r2SCAN gives CuAuSe2S2 (P21/m) a phonon entropy S_ph(50 K) of 27.6 J/(mol K), a phonon entropy S_ph(100 K) of 75.6 J/(mol K), a phonon entropy S_ph(200 K) of 152.4 J/(mol K), a phonon entropy S_ph(298 K) of 205.8 J/(mol K), a phonon entropy S_ph(600 K) of 306.6 J/(mol K) and a phonon entropy S_ph(1000 K) of 382.2 J/(mol K).

r2SCAN predicts that Mg4PdSn2 (Cmmm) has an E_hull of 138 meV/atom, a cohesion energy of 2.75 eV per atom, a N(E_F) of 0.31 per eV per atom, an unrenormalized Sommerfeld coefficient γ_0 of 5.04 mJ/(mol K²), a mass density of 4.83 g/cm³ and a spin-orbit-corrected formation energy per atom of -0.250 eV per atom.

r2SCAN gives SrSc2HfO6 (P-3m1) a lowest zone-center optical phonon frequency (negative if imaginary) of 61.05 cm^-1, an average linear thermal expansion coefficient at 300 K of 7.895 ppm/K, a Grüneisen coefficient at a temperature of 300 K of 1.522, a heat capacity at 300 K under constant pressure of 198.0 J/(mol K) and a third-law entropy at 298.15 K of 211.3 J/(mol K).

r2SCAN gives Ta3CoAl2C (Fd-3m) an E_hull of 0.0 meV/atom, a cohesion energy of 6.81 eV per atom, a N(E_F) of 0.38 per eV per atom, an unrenormalized Sommerfeld coefficient γ_0 of 6.23 mJ/(mol K²), a mass density of 11.56 g/cm³ and a spin-orbit-corrected formation energy per atom of -0.612 eV per atom.

r2SCAN predicts that TiHg (P4/mmm) has an E_hull of 0.0 meV/atom, a cohesion energy of 2.70 eV per atom, a N(E_F) of 0.67 per eV per atom, an unrenormalized Sommerfeld coefficient γ_0 of 3.16 mJ/(mol K²), a mass density of 11.09 g/cm³ and a spin-orbit-corrected formation energy per atom of -0.197 eV per atom.

r2SCAN gives Pd6AuIn8 (R-3) an E_hull of 21 meV/atom, a cohesion energy of 3.66 eV per atom, a N(E_F) of 0.37 per eV per atom, an unrenormalized Sommerfeld coefficient γ_0 of 13.2 mJ/(mol K²), a mass density of 9.80 g/cm³ and a spin-orbit-corrected formation energy per atom of -0.507 eV per atom.

r2SCAN predicts that CmPt2Sn (P63/mmc) has an E_hull of 8 meV/atom, a cohesion energy of 5.56 eV per atom, a N(E_F) of 0.45 per eV per atom, an unrenormalized Sommerfeld coefficient γ_0 of 1.26 ×10⁻⁴ k_B/K per atom, a mass density of 15.04 g/cm³ and a total magnetic moment of 0.00 μB per formula unit.

PBEsol+DMFT predicts that L10 NbIr has a linear specific heat coefficient γ of 4.000 mJ/(mol K²).